Simulation summary

At the r2SCAN+rVV10 level, KNaTh2Mg4P4N2 (space group P4mm) shows a conventional cell volume (14 atoms) of 287.4 Å³.
According to PBEsol, Li3Ga2AlS5O (space group Cm) has a unit-cell volume of 360.0 Å³ and a number of formula units Z of 2.
At the vdW-DF2 level, tetragonal tungsten monoboride shows a volume of the unit cell of 175.4 Å³ and a number of atoms in the cell of 16.
At the RPBE level, Mg2Pb (space group Fm-3m) shows a unit cell volume of 342.8 Å³, a number of formula units Z of 4 and a volume per atom of 28.57 Å³.
At the r2SCAN level, U2PtC2 (space group I4/mmm) shows a conventional cell volume (Z = 2) of 158.7 Å³.
At the r2SCAN+U level, TbBiV2W2O12 (space group P21) shows a conventional cell volume (36 atoms) of 434.5 Å³.
At the r2SCAN+U level, Fe2O(AsO4) (space group C2/c) shows a unit cell volume (32 atoms) of 385.3 Å³.
At the PET-OMat-S (machine-learned potential) level, C54 titanium disilicide shows a conventional cell volume (Z = 8) of 339.4 Å³ and a volume per atom of 14.14 Å³.
At the r2SCAN level, Zr2Ni3Si (space group P63/mmc) shows a unit cell volume of 167.8 Å³ and a number of atoms in the cell of 12.
At the PBEsol level, In2GaAlSe6 (space group P-6m2) shows a volume of the conventional unit cell of 242.9 Å³ and a number of atoms in the cell of 10.
At the WC level, Cs2LiNF6 (space group Fm-3m) shows a unit cell volume of 572.2 Å³ and a number of formula units Z of 4.
According to PBEsol, Pb6S2SeTe3 (space group C2/m) has a cell volume V of 716.2 Å³ and a number of formula units Z of 2.
According to LDA, Cd2SiGeP2Bi2 (space group C2) has a unit cell volume of 417.1 Å³ and a number of formula units Z of 2.
According to PBEsol, V3B4 (space group C2/m) has a volume of the conventional unit cell of 116.7 Å³ and a number of formula units Z of 2.
At the PBE level, BiBr2Cl (space group Imma) shows a volume of the unit cell of 814.1 Å³ and a number of atoms in the cell of 16.
At the PET-MAD-S 1.6 (machine-learned potential) level, Mo2AsP2 (space group Cm) shows a unit cell volume of 323.5 Å³ and a number of formula units Z of 4.